Computed values

| compound | symmetry | theory | result |
|---|---|---|---|
| Ba₂PuO₅ | C2/c, no. 15 | r2SCAN+U | 2p-projected electron count per O site in the occupied bands 4.8; centroid of the occupied O 2p PDOS (E_VBM = 0) -2.41 eV |
| La8Ga2Al | C2/m | r2SCAN | 5d-projected electron count per La site in the occupied bands 2.3; normalized first moment of the occupied La 5d projected density of states about EF -1.09 eV; 4f-projected electron count per La site in the occupied bands 0.1; normalized first moment of the occupied La 4f projected density of states about EF -0.76 eV; 4s-projected electron count per Ga site in the occupied bands 1.2; normalized first moment of the occupied Ga 4s projected density of states about EF -5.78 eV |
| K₂ZrO₃ (potassium metazirconate) | Pnma, no. 62 | r2SCAN | 3p-projected electron count per K site in the occupied bands 6.0; centroid of the occupied K 3p PDOS (E_VBM = 0) -12.02 eV; 4d-projected electron count per Zr site in the occupied bands 1.9; centroid of the occupied Zr 4d PDOS (E_VBM = 0) -2.05 eV; 2p-projected electron count per O site in the occupied bands 5.0; centroid of the occupied O 2p PDOS (E_VBM = 0) -1.20 eV |
| BiPoO4 | Cc | r2SCAN | 2p-projected electron count per O site in the occupied bands 5.0; centroid of the occupied O 2p PDOS (E_VBM = 0) -2.37 eV |
| SrAu₉Zn₃ | C2/m, no. 12 | r2SCAN | 5d-projected electron count per Au site in the occupied bands 9.8; normalized first moment of the occupied Au 5d projected density of states about EF -4.58 eV; 3d-projected electron count per Zn site in the occupied bands 10; normalized first moment of the occupied Zn 3d projected density of states about EF -7.79 eV |
| Pr₂PdGa₁₂ | P4/nbm, no. 125 | r2SCAN | 4p-projected electron count per Ga site in the occupied bands 2.0; normalized first moment of the occupied Ga 4p projected density of states about EF -3.68 eV |
| Sr₂Pt₃AgGe₄ | P4̄m2, no. 115 | r2SCAN | 5d-projected electron count per Pt site in the occupied bands 9.0; normalized first moment of the occupied Pt 5d projected density of states about EF -3.70 eV; 4d-projected electron count per Ag site in the occupied bands 9.8; normalized first moment of the occupied Ag 4d projected density of states about EF -5.45 eV; 4s-projected electron count per Ge site in the occupied bands 1.6; normalized first moment of the occupied Ge 4s projected density of states about EF -8.87 eV |
| HfTaC | P3m1, no. 156 | r2SCAN | 5d-projected electron count per Hf site in the occupied bands 2.9; normalized first moment of the occupied Hf 5d projected density of states about EF -2.41 eV; 5d-projected electron count per Ta site in the occupied bands 3.8; normalized first moment of the occupied Ta 5d projected density of states about EF -2.55 eV; 2p-projected electron count per C site in the occupied bands 3.3; normalized first moment of the occupied C 2p projected density of states about EF -3.96 eV |